Simulation summary

According to HSE06 + SOC, Ba<sub>2</sub>RhTeO<sub>6</sub> (R-3m) has an undoped electrical conductivity over relaxation time at 900 K of 0.0014 ×10¹⁸ per Ω m s. At the DFT-r2SCAN level, Hf<sub>4</sub>Al<sub>3</sub>C<sub>6</sub> (P6<sub>3</sub>/mmc) shows a DOS at the Fermi level (SOC included) of 0.06 per eV per atom and a cohesion energy calculated with SO coupling of 6.97 eV per atom. At the DFT-r2SCAN level, CaMgPt2Ge2 (P-3m1) shows a perceptual lightness L* of 80, a CIELAB a* (+ red, − green) of 3, a b* of 22 and a CIELAB chroma of 22. According to r²SCAN + SOC, negative charge carriers (e⁻) in Sr<sub>2</sub>SnSeS<sub>3</sub> (Ama2) has a maximum S²σ/τ at 300 K of 3.5 ×10¹⁰ W/(m K² s), a maximum S²σ/τ at 600 K of 6.8 ×10¹⁰ W/(m K² s) and a maximum S²σ/τ at 900 K of 8.0 ×10¹⁰ W/(m K² s). At the r²SCAN+U level, MnAgF6 (P-1) shows an electron effective mass of 3.20 mₑ. At the DFT-r2SCAN level, Ca<sub>4</sub>MnNb<sub>3</sub>N<sub>8</sub> (R-3m) shows a Mn local moment of 3.78 Bohr magnetons and a Nb local moment of 0.06 Bohr magnetons. According to r²SCAN with HSE06 band edges, the titanium vacancy in Ti<sub>3</sub>W(PO<sub>4</sub>)<sub>6</sub> (R3) (at (0, 0, 0.22), Wyckoff 3a) (remark: further charges may be stable) has a full width at half maximum of the emission band at 300 K for hole capture at charge -2 of 0.55 eV. At the DFT-HSE06 level, Pd<sub>2</sub>VMo<sub>2</sub>Se<sub>10</sub> (P-3m1) shows a computed electronic band gap of 0.00 eV. At the DFT-HSE06 level, nitrogen on the oxygen site in β-antimony dioxide (C2/c) (site (0.09, 0.09, 0.97), multiplicity 8, Wyckoff letter f) shows a (0/1+) donor level below the conduction band of 3.47 eV, a (1-/0) acceptor level above the valence band of 1.08 eV and a (1-/0) acceptor level below the conduction band of 2.43 eV. At the DFT-r2SCAN level, Ba<sub>2</sub>Ag<sub>3</sub>In<sub>6</sub> (P-62m) shows a Fermi-level DOS projected onto Ba 5d orbitals (per eV per Ba atom) of 0.43, a Fermi-level DOS projected onto Ag 4d orbitals (per eV per Ag atom) of 0.044, a Fermi-level DOS projected onto In 5s orbitals (per eV per In atom) of 0.052 and a Fermi-level DOS projected onto In 5p orbitals (per eV per In atom) of 0.46. At the r²SCAN+rVV10 level, Cs<sub>2</sub>VSe<sub>2</sub>S (C2/m) shows an energy above the ground-state hull of 9 meV/atom, a cohesive energy per atom of 3.84 eV per atom and a theoretical density of 3.97 g/cm^3. According to r²SCAN+rVV10 with HSE06 band edges, the orthorhombic YF<sub>3</sub> (010)/hexagonal BN (0001) heterointerface has a valence band offset of the film with respect to the substrate of -4.12 eV and a conduction band offset of the film with respect to the substrate of 0.680 eV. At the DFT-PBEsol level, palmierite-type strontium orthovanadate (+1.5% equibiaxial strain in (10-10)) shows a total energy per atom referenced to zero strain of 3.206 meV/atom and a mean in-plane stress σ<sub>∥</sub> (positive = tensile) of 2.397 GPa. According to DFT-r2SCAN, InSiTe<sub>3</sub> (P-31m) has a computed E<sub>g</sub> (direct) of 0.99 eV. At the r²SCAN+rVV10 level, a (100) slab of Rb<sub>2</sub>Pb<sub>2</sub>Te<sub>3</sub> (Pnma) shows a surface energy per unit area of 0.34 J/m². At the r²SCAN+rVV10 level, a chemically disordered alloy of Pb<sub>0.857</sub>Cd<sub>0.143</sub>Se (Fm-3m) shows an average volume per atom of 28.0 Å^3/atom. At the DFT-HSE06 level, CsPrZnSeS<sub>2</sub> (Cmcm) (remark: 4f levels left out) shows a computed electronic band gap of 3.31 eV. According to r²SCAN+rVV10, a film of Cr (110) on ZnTiO<sub>3</sub> (10−14) (remark: this method failed a lab check: a work of adhesion's change between two substrates) has an ideal work of separation of 2.18 J/m², an adhesion energy W<sub>ad</sub> (capped at twice the metal's surface energy) of 2.18 J/m² and a Young's contact angle of 108 deg. According to r²SCAN+rVV10, BaGeSiS<sub>4</sub> (P2<sub>1</sub>/m) (calculated at 600 K) has a frequency at 50% cumulative lattice thermal conductivity for 100 nm grains of 36 cm⁻¹ and a frequency at 90% cumulative lattice thermal conductivity for 100 nm grains of 165 cm⁻¹. At the DFT-PBEsol level, Zr<sub>3</sub>Co<sub>2</sub>In<sub>3</sub> (P-62m) shows a B<sub>0</sub> of 128 GPa. At the DFT-r2SCAN level, ordered YTe<sub>0.25</sub>S<sub>0.75</sub> (P6<sub>3</sub>/mmc) shows a G of 46.4 GPa, a Young's modulus of 118 GPa, a Poisson ratio of 0.28, a theoretical density of 5.23 g/cm^3, a hydrostatic bulk modulus of 88.3 GPa and an A<sub>U</sub> of 0.71. According to r²SCAN with hybrid band edges, amorphous P0.5Ti0.5O1.93N0.21 on GaN (remark: a learned potential made the glass) has a valence band offset (VBO, barrier for holes) of 0.672 eV. At the DFT-r2SCAN level, Ca<sub>2</sub>AlCrO<sub>5</sub> (Ima2) shows a largest atom-resolved magnetic moment of 2.31 Bohr magnetons, a saturation magnetisation μ_0M_s of 0.00 T and an energy of the lowest non-ferromagnetic order relative to the ferromagnetic state of -103 meV per magnetic atom. According to DFT-r2SCAN, a (001) slab of aluminium nitride (AlN) (P4<sub>2</sub>/mnm) (outermost layer AlN, subsurface AlN, from the bulk band edges) has a VBM depth below vacuum of 6.12 eV. Experimentally, AlN (P63mc) has a surface ionisation energy of 9.5 eV (air-exposed epitaxial film, unchanged after sputter and anneal, synchrotron ARUPS). At the DFT-r2SCAN level, Heusler ScCu<sub>2</sub>In (Fm-3m) (-1% equibiaxial strain in (001)) shows a lowest Γ-point phonon frequency excluding acoustic modes (imaginary reported as negative) of 117.6 cm⁻¹. At the r²SCAN+rVV10 shifted to the HSE06 gap level, Al<sub>2</sub>SnSe<sub>4</sub> (I4/m) shows a computed absorption onset relative to the band gap of 0.30 eV, a direct-transition absorption onset at α = 10 × 10⁴ cm⁻¹ of 1.88 eV, an absorption coefficient at 589 nm from direct transitions of 19 per μm and a η<sub>max</sub> of an ideal 0.5 μm thick solar cell (direct transitions only) of 23.3 %. According to DFT-r2SCAN, Ti<sub>4</sub>Al<sub>2</sub>CO (Pmma) (temperature: 300, grain: 20) (remark: without scattering by electrons; metallic, and in good metals electrons carry most of the heat; the lattice part leaves out scattering by electrons, so may be too high) has a lattice thermal conductivity along the most conductive direction at 300 K (BTE, r2SCAN) of 25.99 W/(m K), a κ<sub>L</sub> (avg., isotopically pure, 300 K, r2SCAN-BTE) of 21.59 W/(m K), a lattice thermal conductivity along the a axis at 300 K from the Boltzmann transport equation with r2SCAN of 17.01 W/(m K), a component of the lattice thermal conductivity tensor along b at 300 K (DFT-r2SCAN, BTE) of 25.99 W/(m K) and a κ<sub>L</sub> along c at 300 K (r2SCAN-BTE) of 18.46 W/(m K). According to PBEsol+D3(BJ), Mg3S2Se (Immm) has a lowest Γ-point phonon frequency excluding acoustic modes (imaginary reported as negative) of 128.4 cm⁻¹, a mean electronic dielectric constant ε<sub>∞</sub> of 5.900 and a static refractive index n(0) averaged over directions of 2.429. At the DFT-r2SCAN level, the 119Sn Mössbauer spectrum of LiTb5Sn3 (P63/mcm) shows an isomer shift (IS) at the Sn site relative to CaSnO<sub>3</sub> or SnO<sub>2</sub> of 1.77 mm/s, a Sn quadrupole splitting of 0.31 mm/s, an electric field gradient (EFG) V<sub>zz</sub> at tin nuclei of -3.76 ×10²¹ V/m² and an EFG asymmetry parameter η at the Sn site of 0.11. At the DFT-r2SCAN level, CuAg<sub>9</sub>Au<sub>2</sub> (P-1) shows a bulk resistivity times mean free path along the axis where the product is largest of 11.5 ×10⁻¹⁶ Ω m². According to DFT-r2SCAN, TiFeNiIr (Pmmm) has an unscreened free-carrier plasma energy ħω_p of 4.61 eV, a smallest principal Drude plasma energy ħω_p of 4.27 eV, a lowest plasmon frequency of 13.15 eV, a solar absorptance of an opaque sample of 39 %, a luminous transmittance of a 10 nm thick film of 8 % and a hyperbolic spectral bandwidth Δ(ħω) of 0.00 eV. According to DFT-r2SCAN, a (211) slab of Fe<sub>2</sub>CuGe<sub>2</sub> (Pmma) has a work function Φ of 4.54 eV.